Compound	Symmetry	Case	Theory	Remark	Result	measured
CuAu-ordered InAlAs2	P-4m2	-	r2SCAN+rVV10	-	root-mean-square displacement of indium along the c axis at 298 K 0.103 angstrom; square root of the mean-square displacement (MSD) of In along an axis normal to c at 298 K 0.103 angstrom; root-mean-square displacement of aluminum along the c axis at 298 K 0.097 angstrom; square root of the mean-square displacement (MSD) of Al along an axis normal to c at 298 K 0.098 angstrom; root-mean-square displacement of arsenic along the c axis at 298 K 0.094 angstrom; square root of the mean-square displacement (MSD) of As along an axis normal to c at 298 K 0.094 angstrom	-
rhombohedral Pr2Fe17	-	-	r²SCAN	-	imaginary part of the interband dielectric function at 3 eV 17; imaginary part of the interband dielectric function at 5 eV 5.9	-
CaScPt	Pnma, #62	-	r²SCAN	metallic, and in good metals electrons carry most of the heat	bulk-to-shear modulus ratio 3.05; compressional wave velocity 3.86 km/s; shear wave velocity 1.85 km/s; Debye velocity 2.08 km/s; TD 216 K; κL,min 0.52 W/m·K	-
NiRuTaTe2	Pnma, #62	-	r2SCAN+rVV10	-	shear elastic modulus 29 GPa; Young's modulus of elasticity 74 GPa	-
V4Cr3Fe	P4/mmm, #123	-	r²SCAN	-	V 3d orbital occupancy per atom 3.9; occupied V 3d band centre relative to EF -1.70 eV; Cr 3d orbital occupancy per atom 5.2; occupied Cr 3d band centre relative to EF -1.64 eV; Fe 3d orbital occupancy per atom 6.8; occupied Fe 3d band centre relative to EF -2.50 eV	-
diamond cubic Si	Fd-3m	on the r2SCAN structure	r2SCAN0	-	calculated minimum direct band gap 4.02 eV	smallest direct gap = 3.3 eV (approximate direct optical transition threshold)
CrFe2	I4/mmm	-	r²SCAN	-	magnetic moment at the Cr site -1.26 μB; magnetic moment at the Fe site 2.73 μB	-
NiSO4	Pnma, #62	-	r2SCAN+U	-	average QTAIM atomic volume of Ni 9.1 Å³; average QTAIM atomic volume of S 3.4 Å³; average QTAIM atomic volume of O 13.4 Å³	-
Ni2RuRh5	I4/mmm	-	r²SCAN	-	nearest-neighbour Ni–Rh distance 2.65 angstrom; shortest Rh–Rh bond length 2.65 angstrom; nearest-neighbour Ru–Rh distance 2.65 angstrom	-
Mn2SSe2	-	2D form, two monolayers stacked with a 180° twist, selenium above sulfur	HSE12s	-	calculated band gap Eg 0.00 eV	-
Sc3Si5/Si(111) interface, with Be segregated at the interface	-	-	r2SCAN with HSE06 band edges	this method failed its lab check	electron barrier height 0.26 eV; hole barrier height 0.86 eV	-
TiWCu	I4mm, #107	-	optB88-vdW	without LO-TO splitting	highest-frequency Γ mode without LO–TO splitting 242 1/cm	-
UPt2P2	P4/nmm	-	HISS	-	average DOS within approximately ±0.2 eV of the Fermi level 0.319 states/eV per atom; spin polarisation in the vicinity of the Fermi level 28.63 %; largest on-site spin moment 2.071 μB	-
YInS2	P63/mmc, #194	-	MACE-MPA-0 (machine-learned potential)	-	C44 18.33 GPa; νH 0.217; longitudinal sound speed in the polycrystalline material 3.854 km/s; polycrystalline transverse sound velocity 2.317 km/s; ΘD (elastic) 257.0 K	-
Ti4MoCu3	P4/mmm	-	HSE	-	average DOS within approximately ±0.2 eV of the Fermi level 0.562 states/eV per atom; spin polarisation in the vicinity of the Fermi level 1.85 %; largest on-site spin moment 1.010 μB	-
film of ZnWO4(010) (P2/c) on Ca2Ge(100) (Pnma)	-	-	r2SCAN+rVV10 with HSE06 band edges	-	valence band step from Ca2Ge to ZnWO4 -4.17 eV; conduction band step from Ca2Ge to ZnWO4 -0.51 eV	-
HfAuSn	F-43m	-	r²SCAN	-	bulk elastic modulus 123 GPa	-
Mg2IrZn	Pmmn, #59	-	r²SCAN	-	magnesium electric field gradient (Vzz) 0.81 ×10²¹ V/m²; η of the EFG at Mg 0.44; magnitude of CQ(Mg) 3.88 MHz; highest nuclear quadrupole resonance frequency of magnesium 1.12 MHz; zinc electric field gradient (Vzz) 4.68 ×10²¹ V/m²; η of the EFG at Zn 0.22	-
HfZrC	P3m1, #156	-	r²SCAN	-	imaginary part of the interband dielectric function at 3 eV 14; imaginary part of the interband dielectric function at 5 eV 10	-
ScCuSe2	Pnma, #62	-	PET-OMat-S (machine-learned potential)	without LO-TO splitting	highest-frequency Γ mode without LO–TO splitting 274 1/cm	-
CrV5O12	C2, #5	-	r2SCAN+U	-	bulk-to-shear modulus ratio 1.79; compressional wave velocity 6.17 km/s; shear wave velocity 3.49 km/s; Debye velocity 3.88 km/s; TD 492 K; κL,min 1.3 W/m·K	-
LaPd2Al10	Fmmm, #69	-	r²SCAN	-	reflectance at 450 nm 68 %; reflectance at 550 nm 71 %; reflectance at 633 nm 72 %; reflectance at 650 nm 72 %	-
V4Re3	R-3m	-	SG4	-	average DOS within approximately ±0.2 eV of the Fermi level 0.475 states/eV per atom	-
Dy3GaO6	Cmc21, #36	-	HSE	-	electronic contribution to the dielectric constant 3.70; index of refraction 1.92; refractive index anisotropy (Δn) 0.035; sub-bandgap reflectance 0.100; electronic polarizability αe 14.9 Å³ per formula unit	-